DFT results

Within DFT (PBEsol), TiW3Co8 [P-4m2] is found to have a ΔH<sub>f</sub> of -0.09 eV atom⁻¹. Within r2SCAN meta-GGA, NiCu<sub>2</sub>Zn [I-4m2, no. 119] is found to have a ΔH<sub>f</sub> of -0.10 eV atom⁻¹. Within r²SCAN+rVV10, BeO [P42/mnm] is found to have a ΔH<sub>f</sub> of -3.00 eV atom⁻¹. When BeO (P63mc) is measured, the formation enthalpy is -610 kJ/mol (298 K). Y2GeSi [Amm2] was studied in r2SCAN meta-GGA, where its ΔH<sub>f</sub> equals -0.93 eV atom⁻¹. Sr8La [I4/mmm] was studied in r2SCAN meta-GGA, where its ΔH<sub>f</sub> equals 0.05 eV atom⁻¹. HfTi<sub>4</sub>N<sub>4</sub> [C2/c, no. 15] was studied in r2SCAN meta-GGA, where its ΔH<sub>f</sub> equals -1.77 eV atom⁻¹. Within r2SCAN meta-GGA, Sn3Ge3Se5Te [P4mm] is found to have a ΔH<sub>f</sub> of -0.24 eV atom⁻¹. LaIr<sub>3</sub>Pt<sub>2</sub> [P6/mmm, no. 191] was studied in optB88-vdW, where its ΔH<sub>f</sub> equals -0.54 eV atom⁻¹. Au<sub>2</sub>GeTe<sub>2</sub> [P2<sub>1</sub>/c, no. 14] was studied in r²SCAN+rVV10, where its ΔH<sub>f</sub> equals 0.04 eV atom⁻¹. Within r2SCAN meta-GGA, LiYSe2 [R-3m] is found to have a ΔH<sub>f</sub> of -1.96 eV atom⁻¹. Pd<sub>2</sub>AlSn [Pmc2<sub>1</sub>, no. 26] (1 + 1 superlattice) was studied in SOGGA11 (remark: doubtful: it includes the strain energy of another functional's geometry), where its ΔH<sub>f</sub> equals -0.70 eV atom⁻¹. Within PET-OMAD-S (machine-learned potential), CsZnAs [P4/nmm, no. 129] is found to have a ΔH<sub>f</sub> of -0.43 eV atom⁻¹. YAu<sub>4</sub>P<sub>2</sub>F [Pm, no. 6] was studied in r²SCAN+rVV10, where its ΔH<sub>f</sub> equals -0.98 eV atom⁻¹. Within r²SCAN+U, MnAlBO5 [P-1] is found to have a ΔH<sub>f</sub> of -2.51 eV atom⁻¹. K<sub>4</sub>AuI<sub>2</sub>Cl [P-1, no. 2] was studied in PBEsol+D3 (remark: doubtful: it includes the strain energy of another functional's geometry), where its ΔH<sub>f</sub> equals -1.48 eV atom⁻¹. NbTaCo<sub>3</sub>Ir [R3m, no. 160] was studied in r²SCAN+rVV10 (remark: doubtful: it includes the strain energy of another functional's geometry), where its ΔH<sub>f</sub> equals -0.24 eV atom⁻¹. Nb<sub>14</sub>PdPt [Cmmm, no. 65] was studied in r2SCAN meta-GGA, where its ΔH<sub>f</sub> equals -0.14 eV atom⁻¹. Within r²SCAN+rVV10, Ag2MgInTe4 [I-4] is found to have a ΔH<sub>f</sub> of -0.36 eV atom⁻¹. Within vdW-DF2, AgCd<sub>2</sub>GaS<sub>4</sub> [Pmn2<sub>1</sub>, no. 31] is found to have a ΔH<sub>f</sub> of -0.64 eV atom⁻¹. VTe2 [P63/mmc] was studied in r²SCAN+rVV10, where its ΔH<sub>f</sub> equals -0.42 eV atom⁻¹. Zr<sub>5</sub>Ga<sub>3</sub> [P6<sub>3</sub>/mcm, no. 193] was studied in r²SCAN+rVV10, where its ΔH<sub>f</sub> equals -0.59 eV atom⁻¹. Within r2SCAN meta-GGA, IrRh<sub>4</sub>Al<sub>5</sub> [P4/m, no. 83] is found to have a ΔH<sub>f</sub> of -1.14 eV atom⁻¹. Within r2SCAN meta-GGA, ZrAlB<sub>4</sub> [P6/mmm, no. 191] is found to have a ΔH<sub>f</sub> of -0.48 eV atom⁻¹. Within DFT-LDA, YSc<sub>4</sub>N<sub>5</sub> [R-3m, no. 166] (remark: doubtful: it includes the strain energy of another functional's geometry) is found to have a ΔH<sub>f</sub> of -2.23 eV atom⁻¹. Within optB88-vdW, C14 TiCr2 [P63/mmc] is found to have a ΔH<sub>f</sub> of -0.09 eV atom⁻¹. Fe3Ni4 [I4/mmm] was studied in r2SCAN meta-GGA, where its ΔH<sub>f</sub> equals -0.03 eV atom⁻¹. Within r2SCAN meta-GGA, BaBiSe3 [P212121] is found to have a ΔH<sub>f</sub> of -1.21 eV atom⁻¹. YCoOs [Imma, no. 74] was studied in r2SCAN meta-GGA, where its ΔH<sub>f</sub> equals -0.26 eV atom⁻¹. Within DFT (PBEsol), Fe3Co2Ni [P4mm] is found to have a ΔH<sub>f</sub> of 0.05 eV atom⁻¹. Within SCAN, K<sub>2</sub>TaRuO<sub>6</sub> [Fm-3m, no. 225] (remark: not the ground state; doubtful: it includes the strain energy of another functional's geometry) is found to have a ΔH<sub>f</sub> of -2.14 eV atom⁻¹. Within HSE06 hybrid DFT, W<sub>2</sub>Mo<sub>3</sub>Ni [Cm, no. 8] is found to have a ΔH<sub>f</sub> of 0.38 eV atom⁻¹. Within r²SCAN+rVV10, KHg2RuCl8 [P-1] is found to have a ΔH<sub>f</sub> of -1.08 eV atom⁻¹.